{"formula": "FeW3B4", "sg": "Pc", "xc": "PBEsol+DMFT", "electronic heat capacity coefficient γ [mJ/(mol K²)]": 24.360}
{"formula": "Ni2Co3", "sg": "I4/mmm", "case": "keeping the Rh2Co3 lattice", "xc": "PBEsol+DMFT", "electronic heat capacity coefficient γ [mJ/(mol K²)]": 136.70}
{"formula": "Ru2ZnGa", "sg": "I4/mmm", "case": "keeping the Fe2ZnGa lattice", "xc": "PBEsol+DMFT", "electronic heat capacity coefficient γ [mJ/(mol K²)]": 11.820}
{"formula": "FeB-type MnB", "sg": "Pnma", "xc": "PBEsol+DMFT", "electronic heat capacity coefficient γ [mJ/(mol K²)]": 19.380, "experiment": "Sommerfeld coefficient = 5.48 mJ/(mol K²)"}
{"formula": "In2CuO4", "sg": "I4/mmm", "xc": "PBEsol+DMFT", "electronic heat capacity coefficient γ [mJ/(mol K²)]": 9.534}
{"formula": "CoCuAl", "sg": "P2_1/m", "xc": "PBEsol+DMFT", "electronic heat capacity coefficient γ [mJ/(mol K²)]": 32.85}
{"formula": "RuAl", "sg": "I41/amd", "xc": "PBEsol+DMFT", "electronic heat capacity coefficient γ [mJ/(mol K²)]": 5.036}
{"formula": "WPt2Ni", "case": "(100) film, about 10 Å thick ({110} on the underlying tetragonal axes)", "xc": "PBEsol+DMFT", "electronic heat capacity coefficient γ [mJ/(mol K²)]": 6.368}
{"formula": "Ni12Ag3Sn", "sg": "P4/mmm", "xc": "PBEsol+DMFT", "electronic heat capacity coefficient γ [mJ/(mol K²)]": 182.9}
{"formula": "La2RuCo3", "sg": "P6_3/mmc", "xc": "PBEsol+DMFT", "electronic heat capacity coefficient γ [mJ/(mol K²)]": 16.452}
{"formula": "Fe4ZnGa3", "sg": "R-3m", "case": "ε_[1-100] = -1.6%, uniaxial", "xc": "PBEsol+DMFT", "electronic heat capacity coefficient γ [mJ/(mol K²)]": 76.080}
{"formula": "W2TiSiC4", "sg": "P3m1", "xc": "PBEsol+DMFT", "electronic heat capacity coefficient γ [mJ/(mol K²)]": 11.344}
{"formula": "NbCu", "sg": "P4/mmm", "xc": "PBEsol+DMFT", "electronic heat capacity coefficient γ [mJ/(mol K²)]": 4.408}
{"formula": "Sc5RhGa4", "sg": "P4/mmm", "case": "(110) surface, 7.0 Å film", "xc": "PBEsol+DMFT", "electronic heat capacity coefficient γ [mJ/(mol K²)]": 25.83}
{"formula": "Sr2Co6Al3Ga", "sg": "P-6m2", "xc": "PBEsol+DMFT", "electronic heat capacity coefficient γ [mJ/(mol K²)]": 145.2}
{"formula": "Co3PtNi2", "sg": "P2/m", "case": "uniaxially strained by +2.25% along [010], zero transverse strain", "xc": "PBEsol+DMFT", "electronic heat capacity coefficient γ [mJ/(mol K²)]": 122.70}